r2SCAN run on Ga₂O₃ [No. 148] finished: splitting of the top two valence bands = 0.02 eV
r2SCAN run on Zn₂Cd₂KAs₂P [No. 166] finished: splitting of the top two valence bands = 0.00 eV
r²SCAN+rVV10 run on C₁₀H₁₄ [No. 14] finished: splitting of the top two valence bands = 0.00 eV
r2SCAN run on BaY4Si5O17 [P21/m] finished: splitting of the top two valence bands = 0.00 eV
r²SCAN+rVV10 run on BiAg₃Te₃ [No. 148] finished: splitting of the top two valence bands = 0.03 eV
r2SCAN run on Ba₄HF₂₄P₃ [No. 2] finished: splitting of the top two valence bands = 0.00 eV
r2SCAN run on InK₃O₃ [No. 2] finished: splitting of the top two valence bands = 0.00 eV
r²SCAN+rVV10 run on Cs6Cd2O5 [Cm] finished: splitting of the top two valence bands = 0.00 eV
r2SCAN run on LiCu3ZrSe4 [P-43m] finished: splitting of the top two valence bands = 0.00 eV
r²SCAN+rVV10 run on AgHP₂O₆ [No. 15] finished: splitting of the top two valence bands = 0.45 eV
r2SCAN run on MgAs₂Se₄ [No. 12] finished: splitting of the top two valence bands = 0.28 eV
r2SCAN run on HfMgK₂S₄ [No. 10] finished: splitting of the top two valence bands = 0.01 eV